Formula	Symmetry	System	Method	Result	experiment
rhombohedral intermetallic AgSnBi	R-3m, no. 166	-	r2SCAN+rVV10	energy above the convex hull 91 meV per atom; E$_{coh}$ per atom 2.97 eV per atom; D(E$_F$) 0.26 per eV per atom; Sommerfeld parameter γ from the bare DOS at E$_F$ 1.80 mJ/(mol K²); mass density 8.44 g cm⁻³; formation energy with SOC 0.106 eV per atom	-
monoclinic Cs$_2$UW$_3$O$_{12}$ (cesium uranium tungsten oxide)	P2/m, no. 10	-	r2SCAN+U	energy above the convex hull 19 meV per atom; D(E$_F$) 0.07 per eV per atom; Sommerfeld parameter γ from the bare DOS at E$_F$ 3.1 mJ/(mol K²); mass density 7.01 g cm⁻³; electronic density of states N(E$_F$) with SO coupling 0.09 per eV per atom	-
tetragonal intermetallic W$_3$Ta	P4/mmm, no. 123	-	PET-OMAD-S (machine-learned potential)	min. optical phonon freq. at Γ (imag. as negative) 137.6 1/cm; mean linear expansion coefficient α at room temperature 5.123 ×10⁻⁶ K⁻¹; mode-averaged Grüneisen parameter at room temperature 1.663; heat capacity at constant pressure (300 K) 96.04 J/(mol K); third-law entropy at 298.15 K 136.92 J/(mol K)	-
rock-salt hafnium(IV) carbide (HfC)	-	-	DFT (PBEsol)	mean linear expansion coefficient α at room temperature 5.355 ×10⁻⁶ K⁻¹; mode-averaged Grüneisen parameter at room temperature 1.605; heat capacity at constant pressure (300 K) 37.90 J/(mol K); third-law entropy at 298.15 K 38.84 J/(mol K)	linear thermal expansion coefficient 6.6 10⁻⁶/K (mean), heat capacity 37.5 J/(mol K) (298 K), standard entropy 41.173 J/(mol K) (298 K)
rhombohedral intermetallic Zr$_2$Cu$_5$Zn$_{12}$	R-3m, no. 166	-	DFT (r2SCAN)	energy above the convex hull 13 meV per atom; E$_{coh}$ per atom 2.75 eV per atom; D(E$_F$) 0.36 per eV per atom; Sommerfeld parameter γ from the bare DOS at E$_F$ 16.1 mJ/(mol K²); mass density 7.99 g cm⁻³	-
tetragonal intermetallic V$_2$CoNi$_5$	I4/mmm, no. 139	-	PBEsol+DMFT	Sommerfeld constant 51.328 mJ/(mol K²)	-
rhombohedral Tl$_4$PbCdO$_8$ (thallium lead cadmium oxide)	R3m, no. 160	-	DFT (r2SCAN)	energy above the convex hull 62 meV per atom; E$_{coh}$ per atom 3.35 eV per atom; D(E$_F$) 0.05 per eV per atom; Sommerfeld parameter γ from the bare DOS at E$_F$ 1.5 mJ/(mol K²); mass density 9.36 g cm⁻³; formation energy with SOC -0.806 eV per atom	-
orthorhombic Ta$_5$VIrSb (tantalum vanadium iridium antimonide)	Pmm2, no. 25	-	PBEsol+DMFT	Sommerfeld constant 17.080 mJ/(mol K²)	-
monoclinic Sr$_2$CoO$_4$ (strontium cobalt oxide)	C2/m, no. 12	-	r2SCAN+U	energy above the convex hull 6 meV per atom; D(E$_F$) 0.05 per eV per atom; Sommerfeld parameter γ from the bare DOS at E$_F$ 0.77 mJ/(mol K²); mass density 5.39 g cm⁻³	-
rhombohedral intermetallic CoCuAl$_3$ (11-20)	R3m, no. 160	t$_{film}$ = 4.1 Å	PBEsol+DMFT	Sommerfeld constant 54.85 mJ/(mol K²)	-
tetragonal CaMnGe (calcium manganese germanide)	P4/nmm, no. 129	-	DFT (r2SCAN)	isobaric heat capacity at room temperature 72.3 J/(mol K); specific heat capacity at room temperature 0.431 J/(g K)	-
orthorhombic intermetallic CrCo$_2$Ir	Cmcm, no. 63	-	DFT (r2SCAN)	energy above the convex hull 79 meV per atom; E$_{coh}$ per atom 5.06 eV per atom; D(E$_F$) 0.58 per eV per atom; Sommerfeld parameter γ from the bare DOS at E$_F$ 5.48 mJ/(mol K²); mass density 12.37 g cm⁻³; formation energy with SOC -0.046 eV per atom	-
rhombohedral YBiO$_3$ (yttrium bismuth oxide)	R3c, no. 161	-	DFT (r2SCAN)	average atomic volume at room temperature 15.91 Å³ per atom; density at room temperature 7.22 g cm⁻³; bulk modulus without zero-point or thermal effects 46 GPa; bulk modulus at 0 K 47 GPa; bulk modulus at room temperature 46 GPa; isobaric heat capacity at room temperature 105.0 J/(mol K)	-
monoclinic intermetallic Ca$_4$PdPt	C2/c, no. 15	-	DFT (r2SCAN)	energy above the convex hull 72 meV per atom; E$_{coh}$ per atom 3.64 eV per atom; D(E$_F$) 0.43 per eV per atom; Sommerfeld parameter γ from the bare DOS at E$_F$ 6.06 mJ/(mol K²); mass density 4.56 g cm⁻³; formation energy with SOC -0.599 eV per atom	-
tetragonal ordered Ni$_3$Sb$_{0.8}$As$_{0.2}$	P4/mmm, no. 123	-	DFT (r2SCAN)	energy above the convex hull 52 meV per atom; E$_{coh}$ per atom 4.23 eV per atom; D(E$_F$) 0.88 per eV per atom; Sommerfeld parameter γ from the bare DOS at E$_F$ 8.28 mJ/(mol K²); mass density 9.72 g cm⁻³; formation energy with SOC -0.086 eV per atom	-
tetragonal intermetallic AgZn$_5$Ga$_2$	I4/mmm, no. 139	-	DFT (r2SCAN)	energy above the convex hull 99 meV per atom; E$_{coh}$ per atom 1.91 eV per atom; D(E$_F$) 0.28 per eV per atom; Sommerfeld parameter γ from the bare DOS at E$_F$ 5.28 mJ/(mol K²); mass density 7.55 g cm⁻³	-
quadruple perovskite BiCu$_3$Mn$_4$O$_{12}$	-	-	r2SCAN+U	energy above the convex hull 17 meV per atom; D(E$_F$) 0.14 per eV per atom; Sommerfeld parameter γ from the bare DOS at E$_F$ 6.6 mJ/(mol K²); mass density 6.92 g cm⁻³; formation energy with SOC -1.476 eV per atom	-
monoclinic CuGe$_2$As$_3$	Cc, no. 9	-	r2SCAN+rVV10, harmonic	ratio of upper to lower edge energy of the lowest-energy phonon gap with the r2SCAN meta-GGA (taken as 1 if gapless) 1; zero-point energy E$_{ZP}$ from r2SCAN phonons 33.1 meV per atom; r2SCAN vibrational entropy at 298 K 197.4 J/(mol K)	-
V$_2$GaC MAX phase	-	under biaxial strain of -2.4% in the (10-10) plane	PBEsol+DMFT	Sommerfeld constant 6.424 mJ/(mol K²)	-
cubic zirconium(III) nitride (ZrN)	-	-	DFT (r2SCAN)	vibrational entropy S$_{vib}$ at T = 50 K 1.4 J/(mol K); vibrational entropy S$_{vib}$ at T = 100 K 8.4 J/(mol K); vibrational entropy S$_{vib}$ at T = 200 K 24.8 J/(mol K); vibrational entropy S$_{vib}$ at T = 298 K 39.2 J/(mol K); vibrational entropy S$_{vib}$ at T = 600 K 70.0 J/(mol K); vibrational entropy S$_{vib}$ at T = 1000 K 94.6 J/(mol K)	standard entropy 9.29 cal/(mol K) (S(298.15 K) - S(0 K))
Pd4CuAu3	I4/mmm	-	DFT (r2SCAN)	energy above the convex hull 20 meV per atom; E$_{coh}$ per atom 3.91 eV per atom; D(E$_F$) 0.49 per eV per atom; Sommerfeld parameter γ from the bare DOS at E$_F$ 9.20 mJ/(mol K²); mass density 14.48 g cm⁻³; formation energy with SOC -0.104 eV per atom	-
ZrAu6Al2	P-3m1	-	DFT (r2SCAN)	energy above the convex hull 97 meV per atom; E$_{coh}$ per atom 4.06 eV per atom; D(E$_F$) 0.42 per eV per atom; Sommerfeld parameter γ from the bare DOS at E$_F$ 8.91 mJ/(mol K²); mass density 13.74 g cm⁻³; formation energy with SOC -0.366 eV per atom	-
orthorhombic In$_2$SnSiP$_4$	Fmm2, no. 42	-	DFT (r2SCAN)	vibrational entropy S$_{vib}$ at T = 50 K 33.6 J/(mol K); vibrational entropy S$_{vib}$ at T = 100 K 87.2 J/(mol K); vibrational entropy S$_{vib}$ at T = 200 K 178.4 J/(mol K); vibrational entropy S$_{vib}$ at T = 298 K 245.6 J/(mol K); vibrational entropy S$_{vib}$ at T = 600 K 376.0 J/(mol K); vibrational entropy S$_{vib}$ at T = 1000 K 476.0 J/(mol K)	-
rhombohedral Sn$_4$As$_2$Se	R-3m, no. 166	-	PET-MAD, harmonic, on a structure that the potential relaxed and DFT didn't	upper-to-lower edge frequency ratio of the lowest phonon band gap (machine-learning potential, 1 if no gap) 1; MLIP zero-point energy E$_{ZPE}$ 17.7 meV per atom; MLIP vibrational entropy S$_{vib}$ at 298 K 326.2 J/(mol K)	-